{"formula": "monoclinic potassium hexacyanoferrate(III)", "xc": "HSE06", "calculated band gap [eV]": 3.1}
{"formula": "VNa3B6O13", "sg": "P212121", "xc": "r²SCAN+rVV10", "calculated direct band gap [eV]": 3.79}
{"formula": "RhAgSrF6", "sg": "P312", "xc": "r²SCAN", "minimum Rh–F interatomic distance [angstrom]": 1.99, "minimum Ag–F interatomic distance [angstrom]": 2.40, "minimum Sr–F interatomic distance [angstrom]": 2.45}
{"formula": "In4Bi3S10", "sg": "P-1", "case": "point defect V_Bi, site 2i at 0.08 0.25 0.12, in the growth that favours it most", "xc": "r²SCAN with HSE06 band edges", "remark": "further charges may be stable", "defect formation energy with EF halfway between the VBM and CBM [eV]": 0.81}